crystal  symmetry  functional  quasiparticle band gap from QSGW including vertex corrections [eV]  lowest direct QP bandgap (QSGW incl. vertex correction) [eV]
Ag2HgGeTe2Se2  C2  QSGW with the vertex  0.55  0.55